Simulation summary

Within r2SCAN meta-GGA, La3MgPd12 (P4/mmm) is found to have a CIE L* of 75, a redness (a*) of -3, a CIE b* of -2 and a chroma (C*_ab) of 3.